Computed values

Th<sub>3</sub>Au<sub>4</sub> (space group R-3, No. 148); DFT-r2SCAN; bulk modulus 108 GPa
TlLa<sub>4</sub>Se<sub>3</sub> (space group I4/mmm, No. 139); DFT-r2SCAN; bulk modulus 63 GPa
CsY(SeO3)Cl2 (space group P21/c); r2SCAN+rVV10; bulk modulus 27 GPa
Y<sub>7</sub>Cu<sub>2</sub>Te<sub>2</sub> (space group Imm2, No. 44); r2SCAN+rVV10; bulk modulus 62 GPa